[r2SCAN+D4] AgCuF6 (R-3): unit-cell volume (hexagonal axes, 24 atoms) = 292.6 Å³
[r²SCAN] Mg5Zn (R32): unit cell volume (hexagonal axes) = 374.0 Å³, number of formula units Z = 3
[HSE06] CsNaCoI4 (I-4): cell volume V = 667.2 Å³, number of atoms in the cell = 14
[PBEsol] Mn2PtNi (P4/mmm) (remark: not the ground state): unit cell volume = 52.28 Å³, number of atoms in the cell = 4
[r2SCAN+D3(BJ)] C2H9N4O4As (Cc): cell volume (Z = 4) = 724.4 Å³
[WC] rock-salt CsCl (Fm-3m): cell volume V = 327.0 Å³, number of formula units Z = 4
[WC] Mg2CdSnSe4 (Pmm2): unit cell volume = 183.2 Å³, number of atoms in the cell = 8, volume per atom = 22.90 Å³
[PET-OMAD-S (machine-learned potential)] ZrBe5 (R32): volume of the unit cell (hexagonal axes, Z = 3) = 207.0 Å³, volume per atom = 11.50 Å³